As2MoNb (Imm2)
functional: DFT (PBEsol)
unit cell volume: 131.6 Å³
number of formula units Z: 2

CaMgP2Zn (P3m1)
functional: r2SCAN meta-GGA
unit cell volume (Z = 1): 100.9 Å³